r²SCAN with HSE06 band edges gives Si_B in Al2B2BaO7 in R32 (growth conditions giving the lowest defect formation energy) a formation energy with Fermi level at valence band top (charge +1) of -1.13 eV, a formation energy with Fermi level at valence band top (charge 0) of 2.09 eV and a formation energy with Fermi level at valence band top (charge -1) of 6.66 eV.
r2SCAN predicts that CuRuSc2 in P4/mmm has a resistivity times mean free path along worst axis of 11.5 ×10⁻¹⁶ Ω m².
r2SCAN gives AsHfSbTi in P-3m1 a shear modulus of 63.9 GPa, a Young's modulus of 162 GPa, a Poisson ratio of 0.27, a density of 8.60 g/cm³, a hydrostatic bulk modulus of 115 GPa and a universal anisotropy index of 1.1.
r2SCAN predicts that CdGeNa2Se3Te in Cm has a volume of 28 Å³/atom.
r2SCAN predicts that InLiO6Pb2 in R3 has an electron mass (in the ab plane) of 0.27 m_e and an electron mass (along c) of 0.28 m_e.
SevenNet-0 (machine-learned potential) predicts that TiNiAl4 in P-1 has a bulk modulus of 103 GPa.
r2SCAN gives Ga3Tb in P6_3/mmc a percent change of axes for 1 percent of volume (a) of 0.37 and a percent change of axes for 1 percent of volume (c) of 0.26.
r²SCAN+rVV10 gives C9H4Ag2N2O3 in C2/c a mean Bader charge (Ag) of 0.60 e, a mean Bader charge (C) of 0.06 e, a mean Bader charge (O) of -0.57 e and a mean Bader charge (N) of -0.22 e.
GLLB-SC predicts that In2O6PbSn in R-3 (P = 1.5 GPa) has a mean electron effective mass of 0.34 m_e.
PBEsol gives Hf_Zr in CrN4Ti2Zr in P4/mmm (1-in-4 replacement) a lattice constant a of 4.288 Å, a lattice constant c of 4.291 Å, a mean distance from the doped site to its 6 nearest neighbours of 2.131 Å and a change in volume per atom of -0.281 %.
r²SCAN+U+rVV10 gives CsLiMnI4 in P21/m a net magnetic moment of 0.0 μB/atom.
r²SCAN+rVV10 predicts that C8H10BrN3O2 in Cc has a field gradient Vzz (Br) of -4.62 ×10²¹ V/m², a field gradient's asymmetry (Br) of 0.44, a quadrupole coupling size (Br) of 34.5 MHz and a highest NQR line (Br) of 17.8 MHz.
r2SCAN predicts that Al2GeO4 in Ama2 (remark: signs depend on the cell's orientation) has a Pockels coefficient (r13) of 2.40 pm/V, a Pockels coefficient (r51) of 2.30 pm/V, a Pockels coefficient (r23) of 1.79 pm/V, a Pockels coefficient (r33) of 1.34 pm/V and a Pockels coefficient (r42) of 0.97 pm/V.
r²SCAN+rVV10 predicts that Hf0.67Lu0.18Ta0.09La0.06O1.925 glass (remark: a learned potential made the glass) has a harmonic heat capacity (500 K) of 0.317 J/(g K) and a harmonic heat capacity (600 K) of 0.327 J/(g K).
PET-OMat-S (machine-learned potential) gives I_Se (site 3 of 5) in Mo3Se7TeV in Cm (1-in-28 replacement) (remark: doubtful: it includes the strain energy of another functional's geometry) a substitution energy of 0.9 eV.
r2SCAN predicts that Ca2Ga4Pd3Pt in P-4m2 has a width of hyperbolic range of 0.00 eV and a mean interband ε2 from 800 to 2500 nm of 45.